[r2SCAN+U] RbPb2NpCl8 (P2/m): magnetisation μ_0M = 0.11 T
[r²SCAN] Zr5TiZn2In4 (I4/mmm): DOS near E_F (about ±0.4 eV) = 0.717 states/eV per atom, largest normal-mode wavenumber at the simulation cell's Brillouin-zone center = 234.5 cm⁻¹, energy of mixing ΔE_mix (reference states: Zr3ZnIn2 and Ti3ZnIn2, both in space group P4/mmm) = 7.529 meV atom⁻¹